{"formula": "MnAuZn2", "sg": "Fm-3m", "xc": "r2SCAN meta-GGA", "plasma frequency [eV]": 7.21, "rms Fermi velocity [×10⁵ m/s]": 10.3, "resistivity times mean free path [×10⁻¹⁶ Ω m²]": 10.8, "spin polarisation of current [%]": 62}
{"formula": "monoclinic HfO₂", "case": "Cu hopping between interstitial positions, doubly positive, unpaired electrons: 1", "xc": "HSE06 hybrid DFT", "migration barrier (in all three dimensions) [eV]": 3.15}
{"formula": "Sr₂NpO₅(OH)", "sg": "P1, triclinic", "xc": "r2SCAN meta-GGA", "energy above hull [meV/atom]": 76, "cohesive energy [eV/atom]": 5.45, "density [g/cm³]": 5.75, "formation energy with spin-orbit coupling [eV/atom]": -2.753}
{"formula": "Sc₂HfRh₅B₂", "sg": "P4/mbm, tetragonal", "xc": "r2SCAN meta-GGA", "reflectance (450 nm) [%]": 42, "reflectance (550 nm) [%]": 43, "reflectance (633 nm) [%]": 47, "reflectance (650 nm) [%]": 48}
{"formula": "Fe₃Ni₃Al₂", "sg": "Pmmm, orthorhombic", "xc": "r2SCAN meta-GGA", "width of hyperbolic range [eV]": 0.00, "mean interband ε2 from 800 to 2500 nm": 33}
{"formula": "F-43m InP(110) on P21/c SrBiO3(010)", "xc": "r2SCAN+rVV10 with HSE06 band edges", "valence offset (film less substrate) [eV]": 0.267, "conduction offset (film less substrate) [eV]": 0.559}
{"formula": "RbCr₃F₉", "sg": "P6/mmm, hexagonal", "xc": "HSE06 hybrid DFT", "sizes of the largest moments within atomic spheres (Cr) [μB]": 2.72}
{"formula": "ScSi₂", "sg": "P6/mmm, hexagonal", "xc": "HSE06 hybrid DFT", "remark": "doubtful: it includes the strain energy of another functional's geometry", "formation energy [eV/atom]": -0.36}